Crystal	Space group	Case	experiment	Method	Remark	Result
BiCa2O6Pd	P21/c, No. 14	-	-	DFT-r2SCAN	-	principal EFG component Vzz at the Ca site -2.74 ×10²¹ V/m²; asymmetry parameter η of the Ca EFG tensor 0.48; magnitude of CQ(Ca) 2.71 MHz; highest Ca NQR frequency 0.566 MHz; principal EFG component Vzz at the Bi site -5.92 ×10²¹ V/m²; asymmetry parameter η of the Bi EFG tensor 0.54
BiHfIrO6	P-31c, No. 163	temp. 600 K	-	DFT-r2SCAN	-	ω at 50% κph accumulation 44 cm^-1; ω at 90% κph accumulation 285 cm^-1
Ta3NbN5	Cm	-	-	MS1	doubtful: it includes the strain energy of another functional's geometry	ΔE_mix vs. I4/m Ta4N5 and I4/m Nb4N5 -8.238 meV atom⁻¹
LaNPdSi	P4/nmm, No. 129	-	-	DFT-r2SCAN	-	G 61.0 GPa; Young's modulus E 160 GPa; Poisson's ratio ν 0.31; theoretical density 7.13 g/cm^3; bulk modulus of elasticity 136 GPa; AU 0.35
CuGaTi6	P4/mmm, No. 123	-	-	DFT-r2SCAN	-	magnitude of CQ(Ga) 0.875 MHz; highest Ga NQR frequency 0.460 MHz
stannic selenide (SnSe2)	P63/mmc, No. 194	-	SnSe2 (trigonal, P-3m1): density = 6.01 g/cm³	r²SCAN+rVV10	-	theoretical density 6.203 g/cm^3; average nearest-neighbour interatomic distance 2.795 angstrom; a-axis lattice constant 3.816 angstrom; lattice parameter c 11.75 angstrom; shortest interatomic distance involving Sn 2.795 angstrom
γ-magnesium orthogermanate	-	pressure: 10 GPa	Mg2GeO4 (spinel, Fd-3m): optical gap = 5.1 eV (film, spectroscopic ellipsometry)	DFT-HSE06	-	calculated minimum vertical band gap 5.704 eV; mh* (harmonic average over directions) 0.924 m0
TaMoCN	Pmm2	-	-	DFT-r2SCAN	doubtful	electron-phonon coupling constant λ 0.078; electronic mean free path ℓ at 300 K 37.15 nm
Cs3KPo2O6	P-3m1	-	-	r²SCAN+rVV10	-	principal EFG component Vzz at the K site -1.02 ×10²¹ V/m²; asymmetry parameter η of the K EFG tensor 0.00; magnitude of CQ(K) 1.49 MHz; highest K NQR frequency 0.747 MHz; principal EFG component Vzz at the Po site -62.1 ×10²¹ V/m²; asymmetry parameter η of the Po EFG tensor 0.00
R-3 CaSnO3(01-12)/Fm-3m SrO(100) interface	-	-	-	r²SCAN+rVV10 with HSE06 band edges	-	valence band offset of CaSnO3 with respect to SrO -1.03 eV; conduction band offset of CaSnO3 with respect to SrO -1.00 eV
L10 FeNi	-	biaxial ε∥ = +1%, (110) plane	-	DFT-PBEsol	-	lowest ω_opt(Γ) (< 0 if imaginary) 203.8 cm^-1
CSi7	P-43m, No. 215	neutral Si vacancy defect, Wyckoff position 4e at (0.22, 0.22, 0.22), Si-rich limit	-	DFT-r2SCAN	-	ΔEf 2.30 eV